Computed values

At the r²SCAN level, orthorhombic Y6Rh2In (No. 71) shows a formation energy relative to the convex hull of 6 meV/atom, a cohesive energy (E_coh) of 4.85 eV/atom, a N(E_F) of 0.72 per eV per atom, an unrenormalized Sommerfeld coefficient γ_0 of 15.39 mJ/(mol K²) and a mass per unit volume of 5.99 g/cm^3.
At the r²SCAN level, monoclinic VMn4Zn10 (No. 12) shows a formation energy relative to the convex hull of 20 meV/atom, a cohesive energy (E_coh) of 2.26 eV/atom, a N(E_F) of 0.31 per eV per atom, an unrenormalized Sommerfeld coefficient γ_0 of 10.9 mJ/(mol K²) and a mass per unit volume of 7.17 g/cm^3.